First-principles data

With DFT (r2SCAN), we obtain for La3PtGa3 (C2/m) an E_hull of 66 meV atom⁻¹, an E_coh per atom of 4.56 eV per atom, a total DOS at the Fermi energy of 0.72 per eV per atom, an unrenormalized Sommerfeld coefficient γ_0 of 11.83 mJ/(mol K²), a density of 7.65 g cm⁻³ and a SOC-corrected formation energy of -0.845 eV per atom.
With r²SCAN+rVV10, we obtain for monoclinic Bi2Cs2In (C2/m) an E_hull of 53 meV atom⁻¹, an E_coh per atom of 2.31 eV per atom, a total DOS at the Fermi energy of 0.30 per eV per atom, an unrenormalized Sommerfeld coefficient γ_0 of 3.55 mJ/(mol K²), a density of 6.25 g cm⁻³ and a SOC-corrected formation energy of -0.481 eV per atom.
With r²SCAN+U, we obtain for triclinic BaCo2F8Sb (P-1) an E_hull of 307 meV atom⁻¹, a total DOS at the Fermi energy of 0.69 per eV per atom, an unrenormalized Sommerfeld coefficient γ_0 of 19.4 mJ/(mol K²), a density of 4.73 g cm⁻³ and a SOC-corrected formation energy of -2.503 eV per atom.
Calculations on tetragonal AuIrNbZn (P4mm) with DFT (r2SCAN) yield an E_hull of 36 meV atom⁻¹, an E_coh per atom of 4.99 eV per atom, a total DOS at the Fermi energy of 0.43 per eV per atom, an unrenormalized Sommerfeld coefficient γ_0 of 4.04 mJ/(mol K²), a density of 14.55 g cm⁻³ and a SOC-corrected formation energy of -0.379 eV per atom.
With DFT (r2SCAN), we obtain for tetragonal TiV3 (P4/nmm) an E_hull of 23 meV atom⁻¹, an E_coh per atom of 4.66 eV per atom, a total DOS at the Fermi energy of 1.14 per eV per atom, an unrenormalized Sommerfeld coefficient γ_0 of 10.80 mJ/(mol K²) and a density of 5.66 g cm⁻³. In the lab, V0.75Ti0.25 (alloy, bcc, Im-3m) shows a Sommerfeld coefficient of 10.6 mJ/(mol K²) (normal state).
Calculations on C15 Fe2Zr with DFT (r2SCAN) yield an E_hull of 0.0 meV atom⁻¹, an E_coh per atom of 5.21 eV per atom, a total DOS at the Fermi energy of 0.60 per eV per atom, an unrenormalized Sommerfeld coefficient γ_0 of 4.26 mJ/(mol K²) and a density of 7.53 g cm⁻³. When it is measured, the density is 7614 kg/m³ (C15 Laves, polycrystal, X-ray density).
Calculations on orthorhombic YbCmTe3 (Cmcm) with r²SCAN+rVV10 yield an E_hull of 73 meV atom⁻¹, an E_coh per atom of 4.27 eV per atom, a total DOS at the Fermi energy of 0.87 per eV per atom, an unrenormalized Sommerfeld coefficient γ_0 of 2.48 ×10⁻⁴ k_B/K per atom, a density of 8.35 g cm⁻³ and a net magnetisation of 6.33 μB per formula unit.
Calculations on BaIr2 (P6/mmm) with DFT (r2SCAN) yield an E_hull of 198 meV atom⁻¹, an E_coh per atom of 5.59 eV per atom, a total DOS at the Fermi energy of 1.01 per eV per atom, an unrenormalized Sommerfeld coefficient γ_0 of 7.14 mJ/(mol K²), a density of 11.15 g cm⁻³ and a SOC-corrected formation energy of -0.166 eV per atom.